DFT results

CaMgHg2Zn3S7 (Cm) by HSE06 -> unit cell volume 653.6 Å³, number of atoms in the cell 28
Bi2Te3 (bismuth telluride) (Cm, #8) by optB86b-vdW -> unit cell volume 351.3 Å³, number of atoms in the cell 10, volume per atom 35.13 Å³
intermetallic BaAg3Sn (Imma, #74) by r2SCAN -> unit cell volume 546.4 Å³, number of atoms in the cell 20, volume per atom 27.32 Å³
Ta2Br (C2/m) by r2SCAN -> unit cell volume (6 atoms) 116.3 Å³
Ti (Fm-3m, #225) by LDA -> unit cell volume 64.39 Å³, number of atoms in the cell 4
rock-salt VO (Fm-3m) by LDA -> unit cell volume 68.48 Å³, number of formula units Z 4
B2S3 (R-3c) by LDA -> unit cell volume (hexagonal axes) 501.7 Å³, number of atoms in the cell 30, volume per atom 16.72 Å³
La2HfRh4Si3 (lanthanum hafnium rhodium silicide) (P-4m2, #115) by r2SCAN -> unit cell volume (10 atoms) 184.3 Å³
intermetallic TmNiAl4 (Cmcm, #63) by PBE -> unit cell volume (Z = 4) 408.0 Å³
Ag2MgO2Se2Sr2 (I4/mmm, #139) by r2SCAN -> unit cell volume 332.6 Å³, number of formula units Z 2
V2InN (vanadium indium nitride) (P6_3/mmc, #194) by SevenNet-0 (machine-learned potential) -> unit cell volume 108.1 Å³, number of formula units Z 2
Ir3Rh3Ta2VZn3 (Imm2, #44) by HSE06 -> unit cell volume 340.9 Å³, number of formula units Z 2